{"formula": "beta-GaAlO₃", "case": "point defect V_{Ga}", "xc": "r²SCAN with HSE06 band edges", "zero-phonon transition energy for electron capture by the q = -2 defect [eV]": 2.61, "Franck–Condon shift for electron capture at charge -2 [eV]": 1.26, "average phonon energy ⟨ħω⟩ for electron trapping at a defect of charge -2 [meV]": 75, "lower bound to the Huang-Rhys S factor for electron capture at a centre in charge state -2": 16.8, "classical activation energy for non-radiative electron capture by a centre of charge -2 [eV]": 0.37, "PL band maximum ħω_max for radiative capture of a CBM electron in charge state -2 [eV]": 1.36}
{"formula": "Na₅Nd₄Si₄O₁₆F", "sg": "I4̄, No. 82", "case": "point defect Zr_{Nd}", "xc": "r²SCAN with HSE06 band edges", "remark": "further charges may be stable", "zero-phonon transition energy for hole capture by the q = 0 defect [eV]": 5.30, "lattice relaxation energy for hole capture by the 0 charge state [eV]": 1.26, "⟨ħω⟩ (h⁺ capture, initial q = 0) [meV]": 68, "lower limit of the Huang-Rhys parameter for hole capture at q = 0": 18.7, "classical energy barrier for hole capture by multiphonon emission at charge 0 [eV]": 3.22, "vertical emission energy for radiative hole capture by the 0 state [eV]": 4.04}
{"formula": "TlCd(NO₂)₃", "sg": "R3, No. 146", "case": "point defect Cd_{Tl}", "xc": "r²SCAN with HSE06 band edges", "zero-phonon transition energy for hole capture by the q = 0 defect [eV]": 2.59, "lattice relaxation energy for hole capture by the 0 charge state [eV]": 1.29, "⟨ħω⟩ (h⁺ capture, initial q = 0) [meV]": 44, "classical energy barrier for hole capture by multiphonon emission at charge 0 [eV]": 0.33, "vertical emission energy for radiative hole capture by the 0 state [eV]": 1.31, "spectral width of the emission at T = 300 K (h⁺ capture, initial q = 0) [eV]": 0.67}
{"formula": "Rb4ThMo4O16", "sg": "C2/c", "case": "Nb on Mo's site, site 8f at 0.05 0.25 0.47", "xc": "r²SCAN with HSE06 band edges", "remark": "further charges may be stable", "zero-phonon transition energy for electron capture by the q = 0 defect [eV]": 3.77, "Franck–Condon shift for electron capture at charge 0 [eV]": 1.69, "average phonon energy ⟨ħω⟩ for electron trapping at a defect of charge 0 [meV]": 59, "classical activation energy for non-radiative electron capture by a centre of charge 0 [eV]": 0.65, "PL band maximum ħω_max for radiative capture of a CBM electron in charge state 0 [eV]": 2.09, "full width at half maximum of the emission band at 300 K for electron capture at charge 0 [eV]": 0.82}